tetragonal MgZn3O4 (P-4m2) by MACE-MPA-0 (machine-learned potential) → unit-cell volume 98.94 Å³, number of formula units Z 1
tetragonal InGa2AlAs4 (I-42m) by HSE06+D3 → cell volume V 372.3 Å³, number of atoms in the cell 16
cubic FeNi3S4 (P-43m) by r2SCAN meta-GGA (remark: doubtful) → conventional cell volume (8 atoms) 136.3 Å³, volume per atom 17.04 Å³
trigonal Fe3Ga2Te6 (P-3m1) by r2SCAN meta-GGA → conventional cell volume 301.4 Å³, number of formula units Z 1, volume per atom 27.40 Å³